Calculated properties

Q: What does MACE-MPA-0 (machine-learned potential) give for rhombohedral Au₄Ni₃Pt (space group R-3m, #166)?
A: The volume of the conventional unit cell (hexagonal axes, 24 atoms) is 367.3 Å³ and the volume per atom is 15.31 Å³.

Task: estimate the r²SCAN+rVV10 result for AgBiOS (space group P4/nmm).
Answer: volume of the conventional unit cell 140.5 Å³ and number of atoms in the cell 8

Q: What does HSE06 give for monoclinic Ni₂V₂O₇ (nickel pyrovanadate) (space group C2/c, #15) (remark: not the ground state)?
A: The volume of the conventional unit cell is 583.8 Å³ and the number of formula units Z is 4.

Task: estimate the r²SCAN+SOC result for tetragonal CGe₂LaW₂ (space group P4/mmm, #123).
Answer: volume of the conventional unit cell 101.9 Å³ and number of atoms in the cell 6

Task: estimate the r²SCAN+D3(BJ) result for orthorhombic CdO₄Sn₃ (space group Pmm2, #25).
Answer: volume of the conventional unit cell (Z = 1) 134.3 Å³

Task: estimate the PBEsol+D4+SOC result for orthorhombic AsGa₄PSb₂ (space group Pmm2, #25).
Answer: volume of the conventional unit cell 193.5 Å³, number of formula units Z 1 and volume per atom 24.19 Å³

Q: What does r2SCAN give for tetragonal AlRu₂Ti (space group P4/mmm, #123)?
A: The volume of the conventional unit cell is 55.40 Å³, the number of atoms in the cell is 4 and the volume per atom is 13.85 Å³.

Q: What does B3LYP give for cubic Ag₃KSe₄Zr (space group P-43m, #215)?
A: The volume of the conventional unit cell (9 atoms) is 293.5 Å³.

Q: What does LDA give for rhombohedral Fe₃Pb₂ (space group R-3m, #166)?
A: The volume of the conventional unit cell (hexagonal axes) is 483.4 Å³ and the number of atoms in the cell is 30.

Task: estimate the r2SCAN result for Hf2ZrIrAu2Ga3 (space group Amm2).
Answer: volume of the conventional unit cell 321.1 Å³, number of atoms in the cell 18 and volume per atom 17.84 Å³

Task: estimate the r2SCAN result for IrPdIn (space group C2/m).
Answer: volume of the conventional unit cell 194.2 Å³ and number of formula units Z 4

Task: estimate the PBEsol result for orthorhombic IrNi (space group Pmmn, #59).
Answer: volume of the conventional unit cell 49.42 Å³, number of atoms in the cell 4 and volume per atom 12.36 Å³

Task: estimate the BEEF-vdW result for trigonal MoNbSe₂Te₂ (space group P3m1, #156) (remark: doubtful).
Answer: volume of the conventional unit cell (6 atoms) 151.4 Å³

Q: What does r2SCAN give for CuPt-ordered GaInSb₂?
A: The volume of the conventional unit cell (hexagonal axes) is 384.9 Å³ and the number of formula units Z is 3.

Task: estimate the PBE result for CsSm2CuSe4 (space group Cmcm).
Answer: volume of the conventional unit cell 922.6 Å³ and number of formula units Z 4

Task: estimate the r2SCAN result for Cu2MnN2 (space group R-3m).
Answer: volume of the conventional unit cell (hexagonal axes, Z = 3) 157.8 Å³ and volume per atom 10.52 Å³